First-principles data

We ran r2SCAN+rVV10 on monoclinic TiH2Se2 (space group C2/m) and found that its distance to the convex hull is 23 meV per atom, its E_coh per atom is 3.76 eV per atom, its density of states at the Fermi level is 0.13 per eV per atom, its bare electronic specific heat coefficient γ is 1.55 mJ/(mol K²) and its density is 3.61 g cm⁻³.
When monoclinic NbI5Br (space group Cm) is calculated with r2SCAN+rVV10, the distance to the convex hull is 118 meV per atom, the E_coh per atom is 2.63 eV per atom, the density of states at the Fermi level is 0.08 per eV per atom, the bare electronic specific heat coefficient γ is 1.33 mJ/(mol K²), the density is 4.33 g cm⁻³ and the DFT+SOC formation energy is -0.412 eV per atom.
We ran r2SCAN on hexagonal Fe (space group P63/mmc) and found that its distance to the convex hull is 131 meV per atom, its E_coh per atom is 4.53 eV per atom, its density of states at the Fermi level is 0.76 per eV per atom, its bare electronic specific heat coefficient γ is 1.78 mJ/(mol K²) and its density is 7.61 g cm⁻³. In experiments on Fe (Im-3m), the cohesive energy is 99.3 kcal/mol (298 K) and the density is 7.86 g/cm³ (pure). In experiments on Fe (α, Im-3m), the Sommerfeld coefficient is 4.9 mJ/(mol K²).
When Sc4GaTe (space group Pnma) is calculated with r2SCAN, the distance to the convex hull is 16 meV per atom, the E_coh per atom is 4.27 eV per atom, the density of states at the Fermi level is 0.62 per eV per atom, the bare electronic specific heat coefficient γ is 8.70 mJ/(mol K²), the density is 4.68 g cm⁻³ and the DFT+SOC formation energy is -0.731 eV per atom.
When rhombohedral Sc2Co3Cu (space group R-3m) is calculated with r2SCAN, the distance to the convex hull is 0.0 meV per atom, the E_coh per atom is 4.63 eV per atom, the density of states at the Fermi level is 0.54 per eV per atom, the bare electronic specific heat coefficient γ is 7.62 mJ/(mol K²) and the density is 6.51 g cm⁻³.
When V2Zn3 (space group I4/mmm) is calculated with r2SCAN, the distance to the convex hull is 0.0 meV per atom, the E_coh per atom is 2.89 eV per atom, the density of states at the Fermi level is 0.36 per eV per atom, the bare electronic specific heat coefficient γ is 4.20 mJ/(mol K²) and the density is 7.15 g cm⁻³.
We ran r2SCAN on tetragonal LaMgZnGe2 (space group I-4m2) and found that its distance to the convex hull is 26 meV per atom, its E_coh per atom is 3.55 eV per atom, its density of states at the Fermi level is 0.41 per eV per atom, its bare electronic specific heat coefficient γ is 4.80 mJ/(mol K²) and its density is 5.91 g cm⁻³.
We ran r2SCAN+rVV10 on tetragonal CaLa2MgN (space group P4/mmm) and found that its distance to the convex hull is 39 meV per atom, its E_coh per atom is 4.12 eV per atom, its density of states at the Fermi level is 0.84 per eV per atom, its bare electronic specific heat coefficient γ is 9.95 mJ/(mol K²) and its density is 4.43 g cm⁻³.
We ran r2SCAN on cubic Zr2FeCo (space group Fm-3m) and found that its distance to the convex hull is 48 meV per atom, its E_coh per atom is 5.38 eV per atom, its density of states at the Fermi level is 0.49 per eV per atom, its bare electronic specific heat coefficient γ is 4.56 mJ/(mol K²) and its density is 7.53 g cm⁻³.
We ran r2SCAN on monoclinic Y6ScAl2 (space group C2/m) and found that its distance to the convex hull is 58 meV per atom, its E_coh per atom is 4.16 eV per atom, its density of states at the Fermi level is 0.75 per eV per atom, its bare electronic specific heat coefficient γ is 15.84 mJ/(mol K²) and its density is 4.16 g cm⁻³.
When orthorhombic ZrIrAs (space group Imm2) is calculated with r2SCAN, the distance to the convex hull is 68 meV per atom, the E_coh per atom is 6.22 eV per atom, the density of states at the Fermi level is 0.33 per eV per atom, the bare electronic specific heat coefficient γ is 2.34 mJ/(mol K²), the density is 11.42 g cm⁻³ and the DFT+SOC formation energy is -0.989 eV per atom.
When tetragonal VMn2CoIr2Ga2 (space group P-4m2) is calculated with r2SCAN, the distance to the convex hull is 0.0 meV per atom, the E_coh per atom is 4.92 eV per atom, the density of states at the Fermi level is 0.44 per eV per atom, the bare electronic specific heat coefficient γ is 8.24 mJ/(mol K²), the density is 11.53 g cm⁻³ and the DFT+SOC formation energy is -0.441 eV per atom.
We ran r2SCAN on trigonal HfNbGeC (space group P-3m1) and found that its distance to the convex hull is 55 meV per atom, its E_coh per atom is 6.81 eV per atom, its density of states at the Fermi level is 0.35 per eV per atom, its bare electronic specific heat coefficient γ is 3.32 mJ/(mol K²), its density is 9.80 g cm⁻³ and its DFT+SOC formation energy is -0.741 eV per atom.
We ran r2SCAN on cubic CaYAgGe (space group F-43m) and found that its distance to the convex hull is 109 meV per atom, its E_coh per atom is 3.81 eV per atom, its density of states at the Fermi level is 0.34 per eV per atom, its bare electronic specific heat coefficient γ is 3.16 mJ/(mol K²) and its density is 5.50 g cm⁻³.
When cubic Pd4BiSb12 (space group Im-3) is calculated with r2SCAN+rVV10, the distance to the convex hull is 72 meV per atom, the E_coh per atom is 3.35 eV per atom, the density of states at the Fermi level is 0.55 per eV per atom, the bare electronic specific heat coefficient γ is 22.1 mJ/(mol K²), the density is 8.13 g cm⁻³ and the DFT+SOC formation energy is -0.188 eV per atom.
When triclinic VAg2Au8 (space group P-1) is calculated with r2SCAN, the distance to the convex hull is 32 meV per atom, the E_coh per atom is 3.49 eV per atom, the density of states at the Fermi level is 0.33 per eV per atom, the bare electronic specific heat coefficient γ is 8.7 mJ/(mol K²), the density is 16.08 g cm⁻³ and the DFT+SOC formation energy is -0.060 eV per atom.